r2SCAN gives GaZrMg<sub>2</sub> in P4/mmm (remark: metallic, and in good metals electrons carry most of the heat) a B/G ratio of 1.43, a speed of longitudinal sound waves of 5.71 km s⁻¹, a shear sound velocity of 3.43 km s⁻¹, an average sound speed v<sub>avg</sub> of 3.80 km s⁻¹, a characteristic Debye temperature Θ of 420 K and a minimum lattice thermal conductivity κ<sub>min</sub> of 0.97 W/m·K. r2SCAN predicts that a (211)-oriented Ga<sub>4</sub>Ru<sub>4</sub>Sr<sub>3</sub> surface in I-43m (SrRuGa termination above 2 Ru) has a workfunction of 3.31 eV. PBEsol gives AuPd<sub>2</sub>Sc<sub>3</sub> in P4/mmm (same cell size and shape as Sc<sub>3</sub>Pd<sub>2</sub>Ni) a ρ(300 K) of 18.7 μΩ-cm. HSE06 + spin-orbit coupling gives AlAs/AlP on GaAs(001) a conduction band offset E<sub>c</sub>(AlP) − E<sub>c</sub>(AlAs) of -0.427 eV, a valence band offset E<sub>v</sub>(AlAs) − E<sub>v</sub>(AlP) of 0.342 eV, a theoretical E<sub>g</sub>(AlAs) of 1.97 eV and a theoretical E<sub>g</sub>(AlP) of 1.89 eV. r²SCAN+rVV10 shifted to the HSE06 gap gives Nd2USe5 in Pnma (remark: 4f levels left out) a theoretical optical absorption onset relative to E<sub>g</sub> of 0.04 eV, a lowest photon energy with direct absorption coefficient α<sub>dir</sub> ≥ 10 μm⁻¹ of 2.75 eV, an absorption coefficient at 589 nm from direct transitions of 4.2 per μm and a maximum theoretical PV efficiency for a 0.5-micrometer-thick absorber (direct absorption only) of 28.4 %. r²SCAN with HSE06 band edges gives a lithium substitutional on strontium in ZnSrO<sub>2</sub> in Pnma (growth conditions giving the lowest defect formation energy) (remark: further charges may be stable) an energy of formation for net charge +1 with the electron chemical potential at the VBM of 2.08 eV and an energy of formation for net charge -1 with the electron chemical potential at the VBM of 2.76 eV. r²SCAN+U+rVV10 gives VO(OH)2 in C2/c a one-dimensional rms displacement of V atoms at 0 K of 0.039 Å, a one-dimensional rms displacement of O atoms at 0 K of 0.058 Å and a one-dimensional rms displacement of H atoms at 0 K of 0.122 Å. r²SCAN+rVV10 gives GaPSe<sub>3</sub>S in P1 a mean vibrational wavenumber of the Ga sublattice of 174 1/cm, a mean vibrational wavenumber of the P sublattice of 380 1/cm, a mean vibrational wavenumber of the Se sublattice of 143 1/cm and a mean vibrational wavenumber of the S sublattice of 248 1/cm.